LaRu2AsP in I4mm by r²SCAN → (ρλ)_c 9.248 10⁻¹⁶ Ω m²
Nb2V3Al in R-3m by r²SCAN → (ρλ)_c 10.85 10⁻¹⁶ Ω m²
CaRh3GaGe in P-6m2 by GGA-PBEsol → (ρλ)_c 5.122 10⁻¹⁶ Ω m², Hill-averaged Poisson ratio 0.281, longitudinal wave speed cL in a polycrystal 5.558 km/s, vt (polycrystal) 3.070 km/s, θD^el 397.4 K
rock-salt TiC in Fm-3m, +0.75% uniaxial strain along [001] by r²SCAN → (ρλ)_c 23.27 10⁻¹⁶ Ω m², ΔE vs. the undeformed cell 0.780 meV atom⁻¹, uniaxial stress (+ tensile, − compressive) 3.329 GPa
SrIn2 in I41/amd by GGA-PBEsol → (ρλ)_c 25.87 10⁻¹⁶ Ω m²
Zn2ScPd3 in P4/mmm, on the lattice of Mg2ScPd3 by GGA-PBEsol → (ρλ)_c 9.535 10⁻¹⁶ Ω m²
Ca2Sn2SbP in P4mm by r²SCAN → (ρλ)_c 135.0 10⁻¹⁶ Ω m²
Hf2Mo in P4/mmm, fixed Ta2Mo cell by GGA-PBEsol → (ρλ)_c 9.168 10⁻¹⁶ Ω m²